r2SCAN gives tetragonal perovskite lead titanium oxide a Frohlich coupling (hole) of 1.6 and a Frohlich coupling (electron) of 2.5.